With r2SCAN+rVV10, we obtain for Bi1 Pd1 Sc1 Se3 in P21/m a field gradient Vzz (Bi) of -37.4 ×10²¹ V/m², a field gradient's asymmetry (Bi) of 0.53, a quadrupole coupling size (Bi) of 382 MHz, a highest NQR line (Bi) of 62.1 MHz, a field gradient Vzz (Sc) of 1.50 ×10²¹ V/m² and a field gradient's asymmetry (Sc) of 0.23. With r2SCAN+rVV10, we obtain for Si0.75Ba0.25O0.683N0.711 glass (remark: a learned potential made the glass) a harmonic heat capacity (500 K) of 0.634 J/(g K) and a harmonic heat capacity (600 K) of 0.671 J/(g K).